Calculations on Na2LiRuF6 in P21/c with r2SCAN yield a unit cell volume of 226.8 Å³ and a number of atoms in the cell of 20.
Calculations on gamma-silver iodide with PBE yield a volume of the unit cell of 291.1 Å³ and a number of atoms in the cell of 8.